First-principles data

When Pb<sub>3</sub>CrSeTe<sub>3</sub> (space group No. 160) is calculated with PBEsol, the E<sub>form</sub> is -0.25 eV atom⁻¹.

When Al<sub>4</sub>CoRh<sub>2</sub> (space group No. 166) is calculated with r2SCAN, the E<sub>form</sub> is -0.78 eV atom⁻¹.

When Pb<sub>3</sub>Sn<sub>3</sub>Se<sub>5</sub>Te (space group No. 99) is calculated with MS-PBEl (remark: doubtful: it includes the strain energy of another functional's geometry), the E<sub>form</sub> is -0.38 eV atom⁻¹.

When C2 Cs1 La1 O6 (space group C2/c, monoclinic) is calculated with r2SCAN, the E<sub>form</sub> is -2.31 eV atom⁻¹.

We ran r2SCAN on Sn<sub>4</sub>Zn<sub>3</sub>CaSr<sub>2</sub> (space group No. 115) and found that its E<sub>form</sub> is -0.46 eV atom⁻¹.

When HfFr<sub>2</sub>F<sub>6</sub> (space group No. 164) is calculated with PET-MAD-S 1.6 (machine-learned potential), the E<sub>form</sub> is -3.68 eV atom⁻¹.

We ran r2SCAN+rVV10 on Cs2CoPd2Se4 (space group Fmmm) and found that its E<sub>form</sub> is -0.79 eV atom⁻¹.

We ran r2SCAN on Pd<sub>2</sub>Pt<sub>3</sub>Fe<sub>4</sub> (space group No. 12) (remark: doubtful: it includes the strain energy of another functional's geometry) and found that its E<sub>form</sub> is -0.24 eV atom⁻¹.

We ran LDA on LuTi2InC (space group P4/mmm) and found that its E<sub>form</sub> is -0.55 eV atom⁻¹.

When Hg<sub>3</sub>MgSeSTe<sub>2</sub> (space group No. 8) is calculated with MACE-MPA-0 (machine-learned potential), the E<sub>form</sub> is -0.42 eV atom⁻¹.

When FeSb<sub>3</sub>O<sub>6</sub> (space group No. 36) is calculated with r2SCAN+U, the E<sub>form</sub> is -1.38 eV atom⁻¹.

When SrNbP2O8 (space group C2/m) is calculated with r2SCAN+D3(BJ)-ATM, the E<sub>form</sub> is -2.77 eV atom⁻¹.